Computed values

| crystal | space group | case | theory | remark | result |
|---|---|---|---|---|---|
| tetragonal AgOPTh | P4/nmm | - | r2SCAN | - | electrons per atom (filled shells, P 3p) 4.0; band centre from the valence band top (filled shells, P 3p) -2.91 eV; electrons per atom (filled shells, O 2p) 4.7; band centre from the valence band top (filled shells, O 2p) -5.35 eV |
| tetragonal Ba2Cl2FH | P-4m2 | - | HSE06 | - | lowest optical phonon at the zone centre (negative if imaginary) 79.52 cm⁻¹ |
| La2Pd4InSb3 | P-4m2 | - | r2SCAN | - | absorption of a small sphere in water (400 to 700 nm) 20 μm²/μm³; absorption of a small sphere in water (700 to 1350 nm) 8.4 μm²/μm³ |
| (001) triclinic RbSb2Se4 surface | P-1 | slab thickness = 9.3 Å | HSE06 | - | surface ionization energy 5.6 eV |
| Sc2BiTe | R3m | - | r2SCAN+rVV10 | - | states at the Fermi level per eV per atom of its element (Sc 3d) 0.83; states at the Fermi level per eV per atom of its element (Bi 6s) 0.002; states at the Fermi level per eV per atom of its element (Bi 6p) 0.043; states at the Fermi level per eV per atom of its element (Te 5s) 0.003; states at the Fermi level per eV per atom of its element (Te 5p) 0.036 |
| cubic N2O6Sr | Pa-3 | hole-type charge carriers | HSE06 + SOC | The holes are so heavy that they may hop rather than move in bands, which the calculation assumes | highest power factor over relaxation time (300 K) 12 ×10¹⁰ W/(m K² s); highest power factor over relaxation time (600 K) 11 ×10¹⁰ W/(m K² s); highest power factor over relaxation time (900 K) 9.8 ×10¹⁰ W/(m K² s) |
| Ca2NiCu3Ga4 | P-4m2 | - | r2SCAN | doubtful | density of states within about 0.2 eV of the Fermi level 0.421 states/eV per atom |
| orthorhombic Cu5Ni | Amm2 | - | r2SCAN | - | colour CIELAB (L*) 85; colour CIELAB (a*) 1; colour CIELAB (b*) 4; colour CIELAB (C*) 4 |
| monoclinic Eu5I3O10Se2 | C2/m | - | r2SCAN | - | electrons per atom (filled shells, Eu 5d) 1.2; band centre from the Fermi level (filled shells, Eu 5d) -3.23 eV; electrons per atom (filled shells, Eu 4f) 6.3; band centre from the Fermi level (filled shells, Eu 4f) -1.17 eV; electrons per atom (filled shells, Se 4p) 2.1; band centre from the Fermi level (filled shells, Se 4p) -6.04 eV |
| triclinic P3PbSbSn2Zn | P1 | - | SOGGA11-X | - | computed smallest direct gap 2.532 eV |
| triclinic MoN3Sr | P1 | - | r2SCAN | - | energy above hull 54 meV/atom; cohesive energy 5.11 eV/atom; density 5.24 g/cm³ |
| zavaritskite (BiFO) | - | - | r2SCAN | - | hole mass (in the ab plane) 2.1 m_e; hole mass (along c) 5.5 m_e |